Calculated properties

Task: estimate the r²SCAN+rVV10 result for KNaTaCl6 (space group P-31c).
Answer: cohesive energy with spin-orbit coupling 3.82 eV/atom

Q: What does r²SCAN+rVV10 give for LaTaS4 (space group I4_1/amd)?
A: The cohesive energy with spin-orbit coupling is 5.67 eV/atom.

Task: estimate the r²SCAN+rVV10 result for TaC10N2H10Cl4 (space group C2/m).
Answer: cohesive energy with spin-orbit coupling 4.90 eV/atom

Q: What does r2SCAN meta-GGA give for Rb3NaOs2O8 (space group P-3m1)?
A: The cohesive energy with spin-orbit coupling is 4.48 eV/atom.

Task: estimate the r2SCAN meta-GGA result for Ir3Si7 (space group Im-3m).
Answer: cohesive energy with spin-orbit coupling 5.63 eV/atom

Q: What does r2SCAN meta-GGA give for WNi3Rh2 (space group Cmmm)?
A: The cohesive energy with spin-orbit coupling is 5.37 eV/atom.

Task: estimate the r2SCAN meta-GGA result for Ca3ScTa3N8 (space group R-3m).
Answer: cohesive energy with spin-orbit coupling 6.19 eV/atom

Q: What does r²SCAN+rVV10 give for IrN2Cl4 (space group P-1)?
A: The cohesive energy with spin-orbit coupling is 3.55 eV/atom.

Q: What does r2SCAN meta-GGA give for Y5HfZn6 (space group Immm)?
A: The cohesive energy with spin-orbit coupling is 3.27 eV/atom.

Task: estimate the r2SCAN meta-GGA result for CuMg2Ta2O8 (space group C2/c).
Answer: cohesive energy with spin-orbit coupling 6.16 eV/atom

Task: estimate the r²SCAN+rVV10 result for C14H10N2O4PtS4 (space group P-1).
Answer: cohesive energy with spin-orbit coupling 5.09 eV/atom